Computed values

Within PBE+D3(BJ), hexagonal indium monosulfide in P6<sub>3</sub>mc is found to have a unit cell volume (Z = 8) of 420.9 Å³.